Calculated properties

1. V2Co2Pt (P4/mbm): r2SCAN interband contribution to ε$_{2}$ at 0.5 eV 51, interband contribution to ε$_{2}$ at 0.75 eV 55, interband contribution to ε$_{2}$ at 1 eV 50, interband contribution to ε$_{2}$ at 1.25 eV 41, interband contribution to ε$_{2}$ at 1.5 eV 42, interband contribution to ε$_{2}$ at 2 eV 41